First-principles data

Formula  Symmetry  System  Theory  Phonon thermal conductivity in the a direction inside one 100 nm grain [W m-1 K-1]  Phonon thermal conductivity in the b direction inside one 100 nm grain [W m-1 K-1]  Lattice contribution to the thermal conductivity along c within one grain of size 100 nm [W m-1 K-1]
VBr3  P-1  at 300 K  r2SCAN+U+rVV10  2.3  2.2  0.94